Crystal  Symmetry  Method  Result
Hf₅CN₄  I4/mmm  DFT (r2SCAN)  volume of the unit cell (Z = 2) 235.4 Å³
V₃GeN₂  P6₃/mmc  DFT (PBEsol)  volume of the unit cell 125.0 Å³; number of atoms in the cell 12
CuScS₂  P3m1  DFT (r2SCAN)  volume of the unit cell 72.42 Å³; number of formula units Z 1
AuLaGe  P6₃mc  PET-OMat-S (machine-learned potential)  volume of the unit cell (6 atoms) 144.2 Å³
CrNb₆  C2/m  vdW-DF-cx  volume of the unit cell (14 atoms) 234.6 Å³; volume per atom 16.76 Å³
Al₂Cu₃Ag₂  C2/m  PET-MAD-S 1.6 (machine-learned potential)  volume of the unit cell (14 atoms) 194.5 Å³; volume per atom 13.90 Å³
Ta₂CoO₇  Pnma  r2SCAN+U+rVV10  volume of the unit cell 489.2 Å³; number of formula units Z 4
Ba2TiPbO6  P4mm  DFT (PBE)  volume of the unit cell (Z = 1) 149.2 Å³; volume per atom 14.93 Å³